Computed values

| Formula | Space group | Method | Remark | Formation energy [eV/atom] |
|---|---|---|---|---|
| Y2CuAuAl6 | P4mm | r2SCAN | - | -0.57 |
| FeTaSe3 | P21/m | r2SCAN+D3(BJ) | not the ground state | -0.68 |